Calculated properties

[DFT (r2SCAN)] Zn8Ag5 (I-43m, No. 217): real part ε1 of the complex permittivity for 633 nm light = -17, absorptive part ε2 of the complex permittivity for 633 nm light = 29
[DFT (r2SCAN)] PdHfAs (P-62m, No. 189): room-temperature resistivity = 130.0 micro-ohm cm
[DFT (r2SCAN)] CuLuS2 (P3m1, No. 156), at 600 K: lattice thermal conductivity (κl) along [100] = 2.6 W/(m K), b-axis lattice thermal conductivity = 2.6 W/(m K), phonon thermal conductivity parallel to c = 2.0 W/(m K)
[r²SCAN with HSE06 band edges] cubic Hf3N4 (I-43d), Hf vacancy: zero-phonon line (ZPL) for electron capture at q = +2 = 1.29 eV, Franck–Condon shift for electron capture at charge +2 = 0.49 eV, mean phonon energy ħω for electron capture at q = +2 = 86 meV, lower bound on the Huang–Rhys factor S for electron capture in charge state +2 = 5.7, classical barrier for nonradiative electron capture in the +2 charge state = 0.33 eV, peak emission energy Eem for electron capture at charge +2 (if radiative) = 0.80 eV
[DFT (r2SCAN)] Pd13Cu3 (Amm2): ⟨V_Bader⟩(Pd) = 15.1 Å^3, ⟨V_Bader⟩(Cu) = 11.3 Å^3
[DFT (r2SCAN)] PtBaGe3 (I4mm, No. 107): room-temperature resistivity = 21.0 micro-ohm cm
[DFT (r2SCAN)] Cu8Ge3 (C2/m, No. 12): average net Bader charge per Cu atom = 0.04 e, average net Bader charge per Ge atom = -0.10 e
[DFT (r2SCAN)] Sc7SiS5 (Cmcm, No. 63): median-to-maximum ratio of the plasma frequencies along the three principal axes = 0.96, solar absorption efficiency of a flat surface = 46 %, visible light transmittance of a film 200 nm thick = 0.00 %, −ε′/ε″ (555 nm) = 0.24, reflectance (555 nm) = 41 %, reflectance difference between polarizations at 555 nm = 2 points
[DFT (r2SCAN)] K2GeI6O18 (R-3, No. 148): εs = 12.5
[r²SCAN+rVV10] Au3Pd3Te8 (R-3m, No. 166): distance between the nearest gold and tellurium atoms = 2.69 Å, distance between the nearest palladium and tellurium atoms = 2.70 Å
[DFT (r2SCAN)] Ga2Ti6H (P-3m1, No. 164): computed bandgap energy = 0.00 eV
[HSE06+D3] Ca(OH)Cl (P63mc): magnetization M = 0.00 μ_B/atom
[PBEsol+D3] Ag2ZnSiTe3S (P1, No. 1): computed bandgap energy = 0.73 eV
[DFT (PBEsol)] CrCdTlBr6 (P312, No. 149): magnetization M = 0.33 μ_B/atom
[r²SCAN+rVV10] BaAl2Te2Se2 (Cccm), at 300 K: lattice thermal conductivity κL = 1.5 W/(m K), κ_lat without phonon-isotope scattering = 1.5 W/(m K), lattice thermal conductivity at a crystallite size of 100 nm = 1.1 W/(m K), thermal diffusivity α (lattice only) = 1.3 mm²/s, CV = 1.20 MJ/(m³ K), anharmonic phonon linewidth as a percentage of phonon frequency (weighted by heat capacity) = 1.8
[r²SCAN+U+rVV10] CoZnCl4 (C222_1, No. 20): effective mass of electrons = 8.50 mₑ
[an optimally tuned hybrid (PBE-based)] V2Tl4O7 (P-3m1, No. 164): tuned short-range Hartree–Fock exchange fraction = 49.6 %, spread of the WF selected for tuning = 2.71 Å²
[DFT (r2SCAN)] Zn3Ce (Pnma, No. 62), dilute Fe impurity (remark: it replaces Zn): enthalpy of solution at saturation = 0.82 eV, solute relaxation volume = -2.7 Å³ per solute atom, magnetic moment of the solute atom = 2.9 Bohr magnetons
[r²SCAN+rVV10] Rb7H5Se (Cmcm, No. 63): energy above the ground-state hull = 26 meV atom⁻¹, atomisation energy per atom = 2.03 eV atom⁻¹, ρ = 2.97 g cm⁻³
[DFT (PBEsol)] Zn2K2STeSe (Cm, No. 8): computed bandgap energy = 1.60 eV
[DFT (r2SCAN)] K2MgPd2O6 (C2/m): energy above the ground-state hull = 0.0 meV atom⁻¹, atomisation energy per atom = 4.00 eV atom⁻¹, ρ = 4.61 g cm⁻³
[DFT (r2SCAN)] antifluorite Mg2Ge, nitrogen interstitial defect (N_i): relaxation volume of one N interstitial = 8.9 Å^3, change in total magnetization of the cell upon insertion of one N atom = 0.00 Bohr magnetons
[DFT (r2SCAN)] ZnSr2Ge2O7 melilite: optical permittivity ε_opt = 3.06, ionic contribution to the dielectric constant = 6.15, refractive index n = 1.75, optical anisotropy Δn = 0.001, R (below Eg) = 0.074, electronic contribution to the polarizability = 17.2 Å³ per formula unit
[r²SCAN + spin-orbit coupling] ZnCdTe2 (Cm, No. 8), electrons as charge carriers: maximum S²σ/τ at 600 K for abs(S) ≥ 100 μV/K = 3.5 ×10¹⁰ W/(m K² s), maximum S²σ/τ at 900 K for abs(S) ≥ 100 μV/K = 7.0 ×10¹⁰ W/(m K² s)